## NiCuAl3 [P2/m, #10]
r2SCAN results
energy liberated by reaction with solid Al: 0.02 eV per Al atom
first-step mass gain due to Al uptake: 26.6 %

## Y4PuSe5 [Immm]
r2SCAN results
energy liberated by reaction with solid Al: 0.65 eV per Al atom
first-step mass gain due to Al uptake: 1.4 %